Cu$_2$MgO$_4$ [#227] / r2SCAN+U / net magnetic moment per magnetic atom with unconstrained spin directions: 2.00 Bohr magnetons